formula, symmetry, theory, remark, bulk over shear modulus, longitudinal sound speed [km/s], transverse sound speed [km/s], mean sound speed [km/s], Debye temperature [K], minimum lattice thermal conductivity [W/(m K)], experiment
B-phase vanadium dioxide, -, r2SCAN+U, -, 2.84, 8.06, 3.95, 4.43, 587, 1.8, "VO2 (phase not stated): Debye temperature = 700 K (powder, calorimetric, insulating phase, evaluated at 150 K)"
Y₄Mg₃Rh₂, P2/m, r2SCAN, "metallic, and in good metals electrons carry most of the heat", 2.08, 4.22, 2.28, 2.55, 260, 0.57, -